EAM (force field) gives NiFe intermetallic (R-3m, rhombohedral) a unit cell volume (hexagonal axes) of 67.44 Å³, a number of formula units Z of 3 and a volume per atom of 11.24 Å³.